Calculated properties

TaIrB4 in Pmma was studied in DFT (r2SCAN), where its volumetric mass density equals 12.01 g cm⁻³, its E_coh equals 7.00 eV per atom and its density of states at the Fermi level equals 0.29 per eV per atom.

Within DFT (r2SCAN), LaY₃S₄ in I4/mmm, tetragonal is found to have a volumetric mass density of 4.98 g cm⁻³, an energy relative to competing phases of 34 meV atom⁻¹, an E_coh of 5.79 eV per atom and a density of states at the Fermi level of 0.47 per eV per atom.